DFT results

formula & space group & theory & hull distance [meV per atom] & cohesive energy E$_{c}$ [eV per atom] & DOS at the Fermi level [per eV per atom] & bare Sommerfeld coefficient [mJ/(mol K²)] & ρ [g/cm^3] \\
\hline
LaMgGa$_{3}$ & #119 & DFT (r2SCAN) & 5 & 3.40 & 0.46 & 5.40 & 5.84 \\
BaSr$_{2}$Ca$_{6}$ & #136 & DFT (r2SCAN) & 32 & 1.99 & 1.31 & 27.81 & 2.11 \\